Calculated properties

With r²SCAN+rVV10 with HSE06 band edges, we obtain for Ba(Li) in Li2Ba2SbAs (space group P-6m2) (site 1a at 0 0 0, in the growth that favours it most) an E_form at the VBM (q = +1) of 0.16 eV.

With PET-OMat-S (machine-learned potential), we obtain for Pd5Sn7 (space group I4mm) (-3% uniaxial strain along [100]) a lowest zone-center optical phonon frequency (negative if imaginary) of 51.47 1/cm.

Calculations on Nb5Si3 on Ge(001) with r²SCAN with HSE06 band edges yield a Schottky barrier Φn of 0.555 eV and a Schottky barrier Φp of 0.0978 eV.

Calculations on YMgCuP2 (space group P3m1) with r2SCAN yield an rms displacement of Y along c at 298 K of 0.085 Å, an rms thermal displacement of Y atoms normal to the c axis at 298 K of 0.075 Å, an rms displacement of Mg along c at 298 K of 0.083 Å, an rms thermal displacement of Mg atoms normal to the c axis at 298 K of 0.098 Å, an rms displacement of Cu along c at 298 K of 0.171 Å and an rms thermal displacement of Cu atoms normal to the c axis at 298 K of 0.097 Å.

With r2SCAN, we obtain for Mg2CdO3 (space group P-3m1) a magnetization M of 0.00 μB per atom.

Calculations on Va(Tm) in CsTmZnSe3 (space group Cmcm) (in the growth that favours it most) with r²SCAN+rVV10 with HSE06 band edges (remark: further charges may be stable) yield an E_form at the VBM (q = +3) of 2.22 eV, an E_form at the VBM (q = +2) of 1.85 eV, an E_form at the VBM (q = +1) of 1.67 eV, an E_form at the VBM (q = 0) of 2.40 eV, an E_form at the VBM (q = -1) of 3.10 eV and an E_form at the VBM (q = -2) of 4.10 eV.

With r2SCAN, we obtain for ReCo2Ni2 (space group C2/m) a computed Eg of 0.00 eV.

With r²SCAN+rVV10, we obtain for P213 FeSi(100) on I-42m Cu2HgSiTe4(001) a work of separation (WoS) of 1.73 J m-2, a smallest cross-interface atomic separation of 2.41 Å and an interfacial dipole shift of 0.25 eV.

Calculations on Ba2Pt4GeSb3 (space group P-4m2) (+1.6% biaxial strain in the (110) plane) with r2SCAN yield a relative change in the (110) interplanar spacing of -1.797 %.

With r²SCAN+rVV10 with HSE06 band edges, we obtain for As(Ge) in ordered GeSe0.5S0.5 (space group Pmc21) (site 2b at 0.5 0.36 0.25, in the growth that favours it most) (remark: further charges may be stable) an E_form at the VBM (q = +1) of 0.26 eV, an E_form at the VBM (q = 0) of 1.29 eV and an E_form at the VBM (q = -1) of 2.18 eV.

With r2SCAN, we obtain for Ti5MnIr6 (space group P2/m) a computed SOC-corrected band gap of 0.00 eV.

Calculations on CaZnAl3 (space group I4mm) with r2SCAN yield a ρλ along the worst axis of 64.5 ×10⁻¹⁶ Ω m².

Calculations on Na3Mn(BO3)(PO4) (space group P21/m) with r²SCAN+U yield a number of electrons in occupied 2p states per O atom of 5.1 and an oxygen 2p band centre (filled states only, valence band top at zero) of -3.12 eV.

With r2SCAN, we obtain for Sr3Ag3Ga (space group C2/m) a dNN(Ag–Ga) of 2.64 Å, a shortest Ag–Ag bond length of 2.84 Å and a dNN(Sr–Ag) of 3.27 Å.

With r²SCAN+rVV10 with HSE06 band edges, we obtain for the P4/mmm TiAlN2(001) [rock salt (100)]/I-4 Cu2ZnGeTe4(001) interface (remark: this method failed a lab check: a barrier's change between two metals on one substrate) a Schottky barrier Φn of 0.01 eV and a Schottky barrier Φp of 0.38 eV.

Calculations on the (010) surface of InAl2Sb3 (space group Cc) (20.0 Å film) with WC (remark: doubtful: it includes the strain energy of another functional's geometry) yield an E_surf of 0.54 J m-2.